Computed values

WF5 (C2/c)
functional: r²SCAN+U+rVV10 and HSE06
highest infrared-active longitudinal optical mode frequency: 748 cm⁻¹

TiSn<sub>9</sub>O<sub>20</sub> (C2/m), H<sub>i</sub> defect, at the defect's most favorable μ limit
functional: r²SCAN with HSE06 band edges
remark: further charges may be stable
defect formation energy E^f for a mid-gap Fermi level: -0.42 eV

I-42d ZnSnP2(110) on F-43m GaP(110)
functional: r²SCAN+rVV10 with HSE06 band edges
remark: not checked against measurements
valence band offset (film relative to the substrate): 0.15 eV
conduction band offset (film relative to the substrate): -0.34 eV

Sr<sub>3</sub>WN<sub>3</sub> (Cmcm)
functional: DFT-r2SCAN
saturation magnetization: 0.053 T
degree of spin polarisation at the Fermi energy: 29 %

D024 TiPd<sub>3</sub> (P6<sub>3</sub>/mmc), In<sub>Pd</sub> defect (site 2 of 2), on 1 of 36 sublattice sites
functional: DFT-r2SCAN
substitutional energy: 0.71 eV

Ti<sub>x</sub>Cr<sub>1−x</sub>Rh<sub>3</sub> (x = 0.25) (Pm-3m), chemically disordered alloy
functional: DFT-r2SCAN
cell volume per atom: 13.7 Å3/atom

Ba<sub>6</sub>Zn<sub>5</sub>Ga (Cmmm)
functional: DFT-r2SCAN
volume-normalized absorption cross section of a small nanosphere in water (400–700 nm): 36 μm²/μm³
volume-normalized absorption cross section of a small nanosphere in water (700–1350 nm): 7.5 μm²/μm³

ZnSiAs<sub>2</sub>(110)/AlInP<sub>2</sub>(100) [zincblende (110)] stack, lattice match 2
functional: r²SCAN+rVV10
interfacial separation energy per unit area: 1.94 J/m2
minimum distance across the interface: 2.29 angstrom
interface dipole Δ: 0.07 eV

Y<sub>2</sub>Ga<sub>3</sub>Ge (Pmm2)
functional: DFT-r2SCAN
NN Ga–Ga separation: 2.38 angstrom
NN Ga–Ge separation: 2.41 angstrom
NN Y–Ga separation: 3.14 angstrom
NN Y–Ge separation: 3.15 angstrom

RhAg<sub>7</sub> (Fm-3m)
functional: DFT-r2SCAN
volume-normalized absorption cross section of a small nanosphere in water (400–700 nm): 21 μm²/μm³
volume-normalized absorption cross section of a small nanosphere in water (700–1350 nm): 3.6 μm²/μm³

LiCd<sub>2</sub>GaTe<sub>4</sub> (I-42m), at 3 gigapascals
functional: DFT-PBEsol
lowest zone-center optical phonon frequency (negative if imaginary): 29.31 cm⁻¹
average high-frequency dielectric constant: 8.113
zero-frequency electronic refractive index (directional average): 2.848

Cs<sub>3</sub>Pa<sub>2</sub>Se<sub>5</sub>F<sub>2</sub> (I4/mmm)
functional: DFT-HSE06
maximum absolute local magnetic moment on Pa (atomic-sphere integration): 0.78 Bohr magnetons

Na<sub>2</sub>BeCl<sub>4</sub> (sodium tetrachloroberyllate) (Pnma)
functional: DFT-r2SCAN
energy above hull (E<sub>hull</sub>): 0.0 meV per atom
atomisation energy per atom: 3.52 eV per atom
volumetric mass density: 2.00 g cm⁻³

Ta<sub>4</sub>V<sub>3</sub>C<sub>7</sub> (R-3m)
functional: PET-OMat-S (machine-learned potential)
c<sub>44</sub>: 207.0 GPa
Poisson's ratio (Voigt–Reuss–Hill average): 0.241

Na3NpSn2Te6 (C2/m)
functional: DFT-HSE06
calculated band gap E<sub>g</sub>: 0.00 eV

PrPt (Pnma)
functional: B3LYP
lattice parameter along the a axis: 7.494 angstrom
lattice constant b: 4.752 angstrom
c-axis lattice parameter: 5.800 angstrom